DFT results

## Sc5GaAl2 (I4/mcm)
r²SCAN results
magnetic moment: 0.00 μ_B/atom

## MgRh3In2 (P-3m1)
r²SCAN results
shear modulus G: 78.8 GPa
Young's modulus E: 203 GPa
Poisson's ratio ν: 0.29
D_calc: 9.81 g/cm3
bulk modulus of elasticity: 160 GPa
universal elastic anisotropy index: 0.23

## Rb2NiCo2S4 (Fmmm)
r2SCAN shifted to the HSE06 gap results
long-wavelength refractive index: 2.41
electronic dielectric constant: 5.79
refractive index n (λ = 589 nm): 2.67
birefringence Δn at long wavelengths: 0.292
optical birefringence at 589 nm: 0.477
direct optical absorption onset E_onset at 1 μm⁻¹: 2.60 eV

## Ti2Ni9Pt (P4/mmm)
r²SCAN results
formation energy from the elements: -0.29 eV per atom

## CrMn4Co10Ga5 (R-3m)
r²SCAN results
EFG tensor eigenvalue Vzz for Cr: 0.55 ×10²¹ V/m²
Cr quadrupolar asymmetry parameter ηQ: 0.00
magnitude of the Cr quadrupole coupling constant: 2.00 MHz
max. NQR freq. (Cr): 1.00 MHz

## Ag2B2S2TeSe (C2)
HSE results
formation energy from the elements: -0.17 eV per atom

## LiSr2CeTe4 (P2/m)
r2SCAN+rVV10 shifted to the HSE06 gap results
principal refractive index at 589 nm (49° from a): 2.60
refractive index nb at 589 nm: 2.64
refractive index at 589 nm at 30° to the c axis: 2.70

## (100)-oriented GaAlP2 surface (C2/m), 6.4 Å thick film
HSE results
surface IP: 6.09 eV